Calculated properties

DFT-r2SCAN predicts that YZr2Bi (space group Cmcm) has a shear modulus of 40 GPa and a Young's modulus of 102 GPa.